Calculated properties

At the PBEsol level, Ca3CdO4 (space group P4/mmm) shows a unit-cell volume of 106.8 Å³ and a number of formula units Z of 1.
According to PET-OMAD-S+D3(BJ) (machine-learned potential), ordered Ga0.5Al0.5N (space group R-3m) has a unit-cell volume (hexagonal axes, 12 atoms) of 104.2 Å³ and a volume per atom of 8.681 Å³.
According to PBEsol, B3InSb3As (space group Pmm2) has a unit-cell volume (Z = 1) of 161.2 Å³ and a volume per atom of 20.15 Å³.
At the r2SCAN level, wurtzite MgSe (space group P63mc) shows a unit-cell volume of 104.7 Å³ and a number of formula units Z of 2.
At the r2SCAN level, HgZn3S4 (space group I-42m) shows a unit-cell volume of 335.7 Å³ and a number of formula units Z of 2.
At the PET-MAD-S 1.6 (machine-learned potential) level, Cd2Pb2STe3 (space group P3m1) shows a unit-cell volume of 304.3 Å³ and a number of formula units Z of 1.
According to PBEsol, Cd4HgS4Te (space group Cm) has a unit-cell volume of 528.8 Å³, a number of formula units Z of 2 and a volume per atom of 26.44 Å³.
According to r2SCAN+rVV10, ordered Sn0.5Ge0.5O2 (space group I-4) has a unit-cell volume (12 atoms) of 216.7 Å³.
According to r2SCAN, CrCoPt2 (space group P4/mmm) (remark: doubtful: the cell isn't fully relaxed) has a unit-cell volume (4 atoms) of 55.57 Å³.
According to r2SCAN, LiMg2Al2PTe4 (space group Cc) has a unit-cell volume of 1164 Å³ and a number of atoms in the cell of 40.
According to r2SCAN, Ir2RhSn4 (space group P1) has a unit-cell volume of 139.9 Å³, a number of atoms in the cell of 7 and a volume per atom of 19.99 Å³.
At the PBEsol level, GaAl4N2P3 (space group I-4m2) shows a unit-cell volume of 313.8 Å³, a number of formula units Z of 2 and a volume per atom of 15.69 Å³.
According to r2SCAN, Mg2ZnSb2 (space group P3m1) has a unit-cell volume (5 atoms) of 123.6 Å³.
According to HSE06, MgGeTeO6 (space group P312) has a unit-cell volume of 97.29 Å³, a number of formula units Z of 1 and a volume per atom of 10.81 Å³.
According to PBEsol, Ti2TaB6 (space group P6/mmm) has a unit-cell volume (9 atoms) of 77.34 Å³.
According to r2SCAN, InGa5NPAs4 (space group Pmm2) has a unit-cell volume of 250.8 Å³, a number of atoms in the cell of 12 and a volume per atom of 20.90 Å³.